Simulation summary

* PtSnBr6 (R-3): rev-vdW-DF2 calculated energy band gap 0.53 eV